Calculated properties

- Li<sub>3</sub>NbS<sub>4</sub> (P-43m, cubic): DFT-PBEsol unit cell volume (8 atoms) 217.1 Å³, volume per atom 27.14 Å³
- Co2Be7Si2 (Cm): DFT-PBE unit cell volume 195.1 Å³, number of formula units Z 2
- BaSr<sub>2</sub>CdTe<sub>4</sub> (Cmmm, orthorhombic): BLYP unit cell volume (16 atoms) 633.4 Å³
- HfSiC<sub>2</sub> (P-6m2, hexagonal): rev-vdW-DF2 unit cell volume (4 atoms) 52.23 Å³
- MgHf<sub>2</sub>B<sub>6</sub> (P6/mmm, hexagonal): DFT (LDA) unit cell volume (9 atoms) 85.02 Å³, volume per atom 9.446 Å³
- Zr<sub>3</sub>Ru<sub>2</sub>Ir (P4/mmm, tetragonal): DFT-r2SCAN unit cell volume (Z = 1) 104.8 Å³, volume per atom 17.47 Å³
- Y<sub>2</sub>AlN<sub>3</sub> (Immm, orthorhombic): DFT-PBEsol unit cell volume (12 atoms) 150.3 Å³
- CdZn<sub>5</sub>Se<sub>6</sub> (P3m1, trigonal): DFT (LDA) unit cell volume (Z = 1) 269.3 Å³